Calculated properties

When K2NaAs [P63/mmc] is calculated with r2SCAN+rVV10, the magnetic moment is 0.0 Bohr magnetons per atom.

When MgMn2Te3 [P63/mcm] is calculated with r2SCAN+rVV10, the max. AM spin splitting is 0.87 eV, the avg. altermagnetic splitting ΔE_avg is 0.152 eV and the energy of the lowest non-altermagnetic order relative to the lowest altermagnetic order is 8.6 meV per magnetic atom.

When rock-salt SnS is calculated with PBEsol, the longitudinal wave speed c_L in a polycrystal is 4.467 km/s, the speed of sound (shear waves, polycrystal) is 2.523 km/s and the θ_D^el is 291.2 K. When SnS (Pnma) is measured, the longitudinal speed of sound is 3715 m/s, or 3.715 km/s (ultrasonic pulse echo) and the transverse speed of sound is 1701 m/s, or 1.701 km/s (ultrasonic pulse echo). When SnS (orthorhombic, Pnma) is measured, the Debye temperature is 270 K (80 K).

We ran MACE-MPA-0 (machine-learned potential) on the (110) face of SrHfZn2 [P4/mmm, tetragonal] (4.9-Å-thick slab) and found that its γ_surf is 0.8 J m-2.

We ran PBE on MgTa2B6 [P6/mmm, hexagonal] and found that its crystallographic density D_x is 9.08 g/cm3, its cohesive energy is 6.71 eV atom⁻¹ and its N(E_F) is 0.16 per eV per atom.

When La2O2(OH)F [P1, triclinic] is calculated with r2SCAN+rVV10, the crystallographic density D_x is 5.56 g/cm3 and the cohesive energy is 6.27 eV atom⁻¹.

We ran r2SCAN+rVV10, from the optical spectrum on KBaPo3 [Cmcm, orthorhombic] and found that its Drude plasma frequency is 4.51 eV.

We ran r2SCAN on SrPt2As2 [P21/c] and found that its crystallographic density D_x is 10.41 g/cm3, its energy above the convex hull of competing phases is 65 meV/atom, its cohesive energy is 4.63 eV atom⁻¹ and its N(E_F) is 0.56 per eV per atom.

When Na5Ni3F18 [C2, monoclinic] is calculated with HSE06, the largest local moment is 0.47 μ_B and the μ_0M_s is 0.03 T.

We ran LDA on rutile HfO2 [P42/mnm] and found that its ε_s is 25. Experiment gives HfO2 (phase not stated) a static permittivity of 25 (bulk value).

When ZrTa2Nb3N6 [Pm] is calculated with rev-vdW-DF2, the DOS within ~0.4 eV of E_F is 0.273 states/eV per atom.

When Mo is calculated with r2SCAN, the DOS within ~0.2 eV of E_F is 0.564 states/eV per atom and the Fermi velocity averaged over the Fermi surface is 8.429 10⁵ m/s.